Calculations on Ba<sub>3</sub>O (space group Cmme, orthorhombic) with r2SCAN meta-GGA yield a unit-cell volume (16 atoms) of 887.5 Å³.
Calculations on AlGaSb2 (space group P-4m2) with DFT-LDA yield a unit-cell volume of 112.4 Å³ and a number of formula units Z of 1.
With r2SCAN meta-GGA, we obtain for YAgSn (space group P63mc) a unit-cell volume of 142.7 Å³ and a number of atoms in the cell of 6.
Calculations on InAlO<sub>3</sub> (space group R3c, rhombohedral) with SevenNet-l3i5 (machine-learned potential) yield a unit-cell volume (hexagonal axes, 30 atoms) of 316.8 Å³.
Calculations on Zr3Pd4Bi4 (space group P-43m) with r2SCAN meta-GGA yield a unit-cell volume of 267.6 Å³ and a number of atoms in the cell of 11.
With MEAM (force field), we obtain for CoPt<sub>2</sub> (space group I4/mmm, tetragonal) a unit-cell volume (Z = 2) of 84.18 Å³ and a volume per atom of 14.03 Å³.
Calculations on monoclinic SnGeTi2O6 (space group Pm) with r²SCAN+rVV10 yield a unit-cell volume of 137.5 Å³ and a number of formula units Z of 1.
With r2SCAN meta-GGA, we obtain for PbZnSeTe (space group P2/m, monoclinic) a unit-cell volume (8 atoms) of 211.4 Å³ and a volume per atom of 26.43 Å³.
Calculations on Au<sub>2</sub>In (space group P6<sub>3</sub>/mmc, hexagonal) with DFT (PBEsol) yield a unit-cell volume (6 atoms) of 111.8 Å³ and a volume per atom of 18.64 Å³.
With HSE06 hybrid DFT, we obtain for HfRhCo<sub>4</sub> (space group F-43m, cubic) a unit-cell volume (Z = 4) of 319.5 Å³.
With DFT (PBEsol), we obtain for In2Ga2SbAs3 (space group P3m1) a unit-cell volume of 215.0 Å³, a number of formula units Z of 1 and a volume per atom of 26.88 Å³.
With PET-MAD-S 1.6+D3(BJ) (machine-learned potential), we obtain for B<sub>4</sub>NP<sub>3</sub> (space group Pmm2, orthorhombic) a unit-cell volume (Z = 1) of 80.60 Å³.
With DFT (PBE), we obtain for HfSiC2 (space group R3m) a unit-cell volume (hexagonal axes) of 160.5 Å³ and a number of formula units Z of 3.
With DFT (PBEsol), we obtain for Li<sub>2</sub>CaSnS<sub>4</sub> (space group I-42m, tetragonal) a unit-cell volume (Z = 2) of 328.8 Å³.
With DFT-LDA, we obtain for HfZrNb<sub>2</sub>O<sub>8</sub> (space group I-4, tetragonal) a unit-cell volume of 249.0 Å³ and a number of formula units Z of 2.
Calculations on TiW<sub>4</sub> (space group I4/m, tetragonal) with r2SCAN meta-GGA yield a unit-cell volume (10 atoms) of 158.4 Å³.
Calculations on SnGe (space group Cm, monoclinic) with DFT (PBE) yield a unit-cell volume of 384.1 Å³, a number of formula units Z of 8 and a volume per atom of 24.01 Å³.
Calculations on GaAlN<sub>2</sub> (space group P3m1, trigonal) with SCAN yield a unit-cell volume of 43.52 Å³, a number of atoms in the cell of 4 and a volume per atom of 10.88 Å³.
With r2SCAN meta-GGA, we obtain for SnGe<sub>4</sub>Se<sub>5</sub> (space group Immm, orthorhombic) a unit-cell volume (20 atoms) of 464.4 Å³ and a volume per atom of 23.22 Å³.
With HISS+SOC, we obtain for TiNb (space group Pmmn, orthorhombic) a unit-cell volume of 140.3 Å³ and a number of formula units Z of 4.
Calculations on TaW<sub>3</sub>CN<sub>3</sub> (space group Pmm2, orthorhombic) with DFT-LDA yield a unit-cell volume (8 atoms) of 81.01 Å³ and a volume per atom of 10.13 Å³.
Calculations on TiW<sub>2</sub>NbSi<sub>4</sub> (space group Pmm2, orthorhombic) with DFT (PBE) yield a unit-cell volume of 122.1 Å³ and a number of atoms in the cell of 8.
With DFT (PBE), we obtain for cubic barium metastannate (space group Pm-3m, cubic) a unit-cell volume of 72.68 Å³ and a number of formula units Z of 1.
Calculations on NbSn<sub>3</sub>S<sub>5</sub>Se<sub>3</sub> (space group Cm, monoclinic) with r2SCAN meta-GGA yield a unit-cell volume (Z = 2) of 594.7 Å³.